DFT results

r2SCAN gives Ho9CSb5O4 (P4/n) a density of states at the Fermi level with spin-orbit coupling of 0.06 per eV per atom. r2SCAN+rVV10 predicts that Bi₂Pt₂Te (P2₁/m, #11) has a density of states at the Fermi level with spin-orbit coupling of 0.52 per eV per atom. r2SCAN gives In₃Ir₂Mg₃ (P-62m, #189) a density of states at the Fermi level with spin-orbit coupling of 0.37 per eV per atom. r2SCAN predicts that IrCo₂Ta₂ (P4/mbm, #127) has a density of states at the Fermi level with spin-orbit coupling of 0.38 per eV per atom and an E_coh with spin-orbit coupling of 6.47 eV atom⁻¹. r2SCAN gives IrW₂B₂ (Immm, #71) a density of states at the Fermi level with spin-orbit coupling of 0.36 per eV per atom and an E_coh with spin-orbit coupling of 7.09 eV atom⁻¹. r2SCAN gives Pt₄Pd₂Sb (P1, #1) a density of states at the Fermi level with spin-orbit coupling of 0.68 per eV per atom. r2SCAN predicts that NiPtZn2 (Pmmn) has a density of states at the Fermi level with spin-orbit coupling of 0.35 per eV per atom and an E_coh with spin-orbit coupling of 3.58 eV atom⁻¹. r2SCAN predicts that CuPt₅Mg₆ (P2/m, #10) has a density of states at the Fermi level with spin-orbit coupling of 0.22 per eV per atom and an E_coh with spin-orbit coupling of 4.07 eV atom⁻¹. r2SCAN predicts that GaZn₃Hf₄ (Pmm2, #25) has a density of states at the Fermi level with spin-orbit coupling of 0.68 per eV per atom. r2SCAN gives Au5In (R32) a density of states at the Fermi level with spin-orbit coupling of 0.30 per eV per atom. r2SCAN gives GaAuMg₂Ba (I4mm, #107) a density of states at the Fermi level with spin-orbit coupling of 0.67 per eV per atom. r2SCAN predicts that CaPt4In6 (P-6m2) has a density of states at the Fermi level with spin-orbit coupling of 0.40 per eV per atom. r2SCAN predicts that Bi₂LaF₁₁ (Ibam, #72) has a density of states at the Fermi level with spin-orbit coupling of 0.08 per eV per atom. r2SCAN predicts that Sn₂In₈Pd (C2/m, #12) has a density of states at the Fermi level with spin-orbit coupling of 0.39 per eV per atom. r2SCAN gives PtIr₃Nb₄ (P2/m, #10) a density of states at the Fermi level with spin-orbit coupling of 0.75 per eV per atom and an E_coh with spin-orbit coupling of 6.83 eV atom⁻¹. r2SCAN gives AlRuCoTa (F-43m, #216) a density of states at the Fermi level with spin-orbit coupling of 0.30 per eV per atom and an E_coh with spin-orbit coupling of 6.05 eV atom⁻¹. r2SCAN gives Ta₂Sr₃O₇ (I4/mmm, #139) a density of states at the Fermi level with spin-orbit coupling of 0.20 per eV per atom. r2SCAN gives Al₉Pt₂Sr (I4₁/amd, #141) a density of states at the Fermi level with spin-orbit coupling of 0.31 per eV per atom. r2SCAN gives Al₄CuPt₃Th₂ (P-4m2, #115) a density of states at the Fermi level with spin-orbit coupling of 0.65 per eV per atom. r2SCAN gives Au₄Pd₃Y (Immm, #71) a density of states at the Fermi level with spin-orbit coupling of 0.37 per eV per atom. r2SCAN+U predicts that TaTi₂Ba₃O₉ (P-3m1, #164) has a density of states at the Fermi level with spin-orbit coupling of 0.14 per eV per atom. r2SCAN gives Bi₄Nb₅ (I4/m, #87) a density of states at the Fermi level with spin-orbit coupling of 0.50 per eV per atom. r2SCAN gives HfNiB3 (Cmcm) a density of states at the Fermi level with spin-orbit coupling of 0.28 per eV per atom and an E_coh with spin-orbit coupling of 6.48 eV atom⁻¹. r2SCAN gives Zn₄PtRh (C2/m, #12) a density of states at the Fermi level with spin-orbit coupling of 0.29 per eV per atom and an E_coh with spin-orbit coupling of 3.13 eV atom⁻¹.